Simulation summary

When Rh2CoSe4 (Fd-3m) (double counting: fixed, kelvin: 600) is calculated with PBEsol+DMFT at 600 K with a fixed double counting, paramagnetic, the DMFT mass enhancement 1/Z is 3.5, the DMFT electronic specific heat coefficient per formula unit is 31.6 mJ/(mol K²), the maximum single-axis long-lived local moment of the paramagnetic phase from DMFT is 1.6 μ_B and the largest equal-time local moment ⟨m_z²⟩^(1/2) from dynamical mean-field theory (DMFT) is 1.95 μ_B.